r²SCAN run on Mn2Fe4Ga2C [P4/mmm] finished: mean Mn Bader volume = 10.8 Å3, mean Fe Bader volume = 11.8 Å3, mean Ga Bader volume = 15.0 Å3, mean C Bader volume = 9.9 Å3
r2SCAN+rVV10 with HSE06 band edges run on F-43m GaSb(110) on F-43m ZnTe(110) finished: VBO (film relative to the substrate) = 0.791 eV, CBO (film relative to the substrate) = -0.629 eV [lab value: the interface of GaSb with ZnTe: valence band offset 0.34 eV (GaSb's edge is the higher, (110) face, crystalline ZnTe on GaSb(110), photoemission), conduction band offset 1.25 eV (in size, crystalline ZnTe on GaSb(110), photoemission)]
r²SCAN run on β-Ga2O3(100) with a MoIr3 overlayer finished: energy per unit interface area = 1.84 J/m²
r2SCAN+rVV10 run on cesium lanthanum copper selenide (CsLa2CuSe4) [Cmcm] finished: dE_g/dP = -23.6 meV/GPa, calculated band gap volume deformation potential = 1.07 eV, calculated hydrostatic deformation potential of the lowest direct gap (dE/d ln V) = 0.81 eV, B = 45.5 GPa
QSGW run on cubic double perovskite Ba2ZnWO6, structure from r2SCAN relaxation finished: calculated band gap E_g = 5.83 eV
HSE06 run on monoclinic Ga2O3, F_O-S_O complex finished: binding energy E_b (> 0 is attractive) for Fermi level in the middle of the gap = 0.11 eV, binding energy E_b (> 0 is attractive) for Fermi level at the conduction band minimum = 0.11 eV, binding energy E_b (> 0 is attractive) for neutral pair from neutral constituents = 0.11 eV
PBEsol, with HSE06's band energies run on 3C-AlN finished: ambipolar carrier mobility = 50 cm²/(V s)
ensemble Monte Carlo (on r2SCAN's valleys corrected by HSE06, with an input set by hand) run on Be2GeO4 [I-42d], bands: hse06, direction: fastest, kelvin: 300, field: 100, length: 50, alpha: 0.27 (remark: with an input chosen by hand) finished: peak electron drift velocity = 2.29 10⁷ cm/s, electric field to reach 90% of the maximum electron drift velocity = 730 kV/cm, electron peak-velocity field = 1100 kV/cm, electron velocity roll-off from the peak field E_p to 2E_p = 24 %, electron v_d (100 kV/cm) = 1.00 10⁷ cm/s, average electron energy at 100 kV/cm = 0.057 eV
r²SCAN run on Bi2CuSbS5 [Cmc21] finished: mean Bi Bader volume = 23.8 Å3, mean Cu Bader volume = 13.8 Å3, mean Sb Bader volume = 21.0 Å3, mean S Bader volume = 25.9 Å3
r2SCAN shifted to the HSE06 gap + spin-orbit coupling run on cesium thallium bismuth bromide (CsTl2BiBr6) [R3] finished: n_∞ = 2.06, high-frequency dielectric constant ε_∞ = 4.23, refractive index at 589 nm = 2.20, long-wavelength Δn = 0.015, Δn at 589 nm = 0.017, Abbe number = 8.1
r2SCAN+rVV10 run on TeSe [P1], neutral V_Se, Wyckoff 1a, (x, y, z) = (0.5, 0.23, 0.68), Se-rich chemical potentials finished: total magnetic moment change ΔM = 0.0 μ_B
r²SCAN run on CdPo (100) surface [Pnnm] finished: surface energy per unit area = 0.14 J/m²
r2SCAN+rVV10 run on titanium aluminum silicide (Ti2AlSi3) [Amm2] finished: bulk modulus K = 135 GPa
a dielectric-dependent hybrid + spin-orbit coupling run on K0.5Na0.5Ta0.5Nb0.5O3/BiScO3 on K0.5Na0.5Ta0.5Nb0.5O3(001) finished: VBO (first layer relative to the second layer) = -0.818 eV, calculated E_g(first layer) = 3.46 eV, calculated E_g(second layer) = 3.61 eV
HSE06 + spin-orbit coupling run on CaPo [Fm-3m], mobile holes (h⁺) finished: highest power factor normalised by the relaxation time at 300 K = 3.9 ×10¹⁰ W/(m K² s), highest power factor normalised by the relaxation time at 600 K = 11 ×10¹⁰ W/(m K² s), highest power factor normalised by the relaxation time at 900 K = 19 ×10¹⁰ W/(m K² s)
r²SCAN run on magnesium hafnium titanium oxide (Mg2HfTiO6) [R3] finished: max. Γ phonon freq. (computed cell) = 692.6 1/cm, excess enthalpy over a mechanical mixture of R-3 MgTiO3 and R-3 MgHfO3 = 4.634 meV/atom